Calculated properties

Calculations on Sb2Se2S in R-3m with HSE06+D3 yield a formation energy per atom of -0.3 eV atom⁻¹.

Calculations on K4U5O15(TeO3)2 in P-1 with HSE06 yield a theoretical minimum direct band gap of 3.80 eV.

Calculations on the strontium lead tin bromide SrPbSn2Br8 in #10 with r²SCAN+rVV10 yield a theoretical energy band gap of 2.5 eV.

Calculations on a 2D form of Mo5Se9Te in #8 (2-layer) with r²SCAN+D3(BJ) yield a cleavage energy of 0.4 J/m^2.

Calculations on AgCaLaSSe2 in #63 with r²SCAN+rVV10 yield a formation energy per atom of -1.8 eV atom⁻¹.

Calculations on the cesium lithium plutonium chloride CsLiPuCl5 in #15 with r²SCAN+rVV10 yield an absolute value of the spin moment μS at the Pu site (SOC included) of 4.55 μ_B and a total spin magnetization with SOC of 4.86 μB per formula unit.

With r²SCAN+rVV10, we obtain for intermetallic BaPtCuBi2 in #11 an unscreened Drude ħω_p of 3.61 eV, a smallest principal value of unscreened ħω_p of 2.63 eV, a lowest volume plasmon energy Ep of 11.52 eV, a total solar absorptance of an opaque surface of 48 %, a light transmittance τv of a 10 nm layer of 34 % and a spectral width of the indefinite-permittivity range of 0.00 eV.

With PBEsol, we obtain for intermetallic RuCu5 in #65 (external pressure of 5 GPa) a cell parameter a of 3.639 angstrom, a lattice constant b of 10.49 angstrom, a lattice constant c of 3.609 angstrom, a D_calc of 10.09 g/cc, a nearest-neighbor distance averaged over all atoms of 2.492 angstrom and a mean Ru-site bond distance (CN = 12) of 2.547 angstrom.

Calculations on a film of rhombohedral GeSb2Te4 (0001) on monoclinic V2O5 (001) with r²SCAN+rVV10 yield an interface separation energy of 0.416 J/m^2, a shortest interfacial contact distance of 2.94 angstrom and an interface dipole (ID) of -2.82 eV.

Calculations on Ca2RhHfO6 in P21/c (at 300 K) with r2SCAN yield a phononic part of the thermal conductivity of 5.9 W/(m·K), a lattice contribution to thermal conductivity in the isotopically pure limit of 5.9 W/(m·K), a phonon thermal conductivity for a grain size of 100 nm of 3.9 W/(m·K), a thermal diffusivity of the lattice of 2.1 mm²/s, a CV of 2.76 MJ/(m³ K) and a heat-capacity-weighted phonon–phonon linewidth in per cent of frequency of 1.8.

Calculations on intermetallic SrIrZn2 in #160 with r2SCAN yield a DOS at the Fermi level of 0.46 per eV per atom.

With r2SCAN, we obtain for Y3Mg2Pd2CuAl in Amm2 a first-neighbor distance r(Cu–Al) of 2.53 angstrom, a first-neighbor distance r(Mg–Cu) of 2.71 angstrom, a first-neighbor distance r(Pd–Al) of 2.84 angstrom and a first-neighbor distance r(Y–Pd) of 2.93 angstrom.

Calculations on D022 InPd3 (101) (terminated by Pd over Pd and In) with r2SCAN yield a vacuum work function of 4.6 eV.

With r²SCAN+rVV10, we obtain for the dysprosium iron germanide Dy3FeGe3 in #12 a D_calc of 8.76 g/cc, a decomposition energy ΔEd (compound minus competing phases) of 37 meV/atom and an electronic DOS g(EF) of 0.42 per eV per atom.

With r²SCAN+rVV10, we obtain for CsRbHfO3 in Pnma a D_calc of 6.15 g/cc, a decomposition energy ΔEd (compound minus competing phases) of -2 meV/atom and a cohesive energy of 5.56 eV atom⁻¹.

Calculations on intermetallic MnPt4Ni5 in #83 with PBEsol+SOC (remark: doubtful) yield a net magnetization of 0.7 μB/atom.

With r2SCAN, we obtain for the strontium gallium sulfide SrGa2S4 in #66 a vibrational Helmholtz free energy at 50 K of 38 meV/atom, a vibrational Helmholtz free energy at 100 K of 35 meV/atom, a vibrational Helmholtz free energy at 200 K of 18 meV/atom, a vibrational Helmholtz free energy at 298 K of -9 meV/atom, a vibrational Helmholtz free energy at 600 K of -132 meV/atom and a vibrational Helmholtz free energy at 1000 K of -355 meV/atom.

Calculations on LiSrBi in Pnma with r²SCAN+rVV10 yield a first-neighbor distance r(Li–Bi) of 2.89 angstrom and a first-neighbor distance r(Li–Sr) of 3.35 angstrom.

With r2SCAN, we obtain for antiperovskite Mg3AsN in Pm-3m a ν of the strongest IR band of 559 cm-1, an IR intensity of the most intense mode of 2522 km/mol, an infrared intensity sum of 5056 km/mol and a maximum polar-mode LO frequency ωLO of 629 cm-1.

Calculations on the yttrium nickel rhodium arsenide Y2NiRh3As4 in #115 with r2SCAN yield an Y 4d partial density of states at the Fermi level per eV per Y atom of 0.43, a Ni 3d partial density of states at the Fermi level per eV per Ni atom of 1.13, a Rh 4d partial density of states at the Fermi level per eV per Rh atom of 0.63, an As 4s partial density of states at the Fermi level per eV per As atom of 0.070 and an As 4p partial density of states at the Fermi level per eV per As atom of 0.33.

With rVV10, we obtain for Ge2Se3Sn2Te in #38 a formation energy per atom of -0.3 eV atom⁻¹.

Calculations on RbAg2OsBr8 in P-1 with r²SCAN+rVV10 yield a DOS at the Fermi level of 0.33 per eV per atom.

Calculations on the cobalt indium titanium telluride CoInTiTe3 in #11 with r²SCAN+rVV10 yield a maximum spin moment within an atomic sphere of 1.80 μ_B.

Calculations on CrWO4 in C2/m with r²SCANh yield a theoretical minimum direct band gap of 1.85 eV and a D_calc of 8.00 g/cc.

With HSE06, we obtain for Li on Zn's site in NaZnPO4 in P21/c (remark: further charges may be stable) a (-/0) defect level above the top of the valence band of 0.83 eV and a (-/0) defect level below the bottom of the conduction band of 5.04 eV.

With r2SCAN, we obtain for Mn2SSe in #51 a largest local moment of 4.00 μ_B, a μ0M of 0.00 T and an energy by which FM order is favored over the best competing order of -367 meV per magnetic atom.

With PBEsol, we obtain for hcp Cd in P63/mmc a C33 of 55.5 GPa, a C44 of 19.4 GPa and a C66 of 32.0 GPa. As measured, Cd (P63/mmc) has a C33 of 51.22 GPa (single crystal, 300 K), a C44 of 20.4 GPa (single crystal, 298 K) and a C66 of 37.5 GPa (hexagonal, single crystal, 298 K).

Calculations on intermetallic TiBi2 in #70 with r2SCAN yield a number of 3d electrons per titanium atom in filled states of 3.0, an occupied Ti 3d band center relative to the Fermi level of -1.60 eV, a number of 6s electrons per bismuth atom in filled states of 1.8, an occupied Bi 6s band center relative to the Fermi level of -11.27 eV, a number of 6p electrons per bismuth atom in filled states of 3.3 and an occupied Bi 6p band center relative to the Fermi level of -3.16 eV.

Calculations on PbSeSnTe3Zn2 in #6 with BEEF-vdW yield a V/N of 33 Å³/atom.

Calculations on CaZrSi2O7 in C2 with r2SCAN yield a highest linear electro-optical (Pockels) coefficient of 3.30 pm/V, a maximum electro-optic figure of merit n³r of 18.3 pm/V and a largest n³r divided by the dielectric constant along the field of 1.34 pm/V.

Calculations on the uranium bismuth antimonide UBiSb in #129 with r²SCAN+rVV10 yield a density of states at the Fermi level with spin-orbit coupling of 0.58 per eV per atom.

With r²SCAN+rVV10, we obtain for the thallium silver plutonium selenide Tl2Ag2PuSe4 in #12 an average Bader charge of Tl of 0.57 e, an average Bader charge of Ag of 0.23 e, an average Bader charge of Pu of 1.77 e and an average Bader charge of Se of -0.85 e.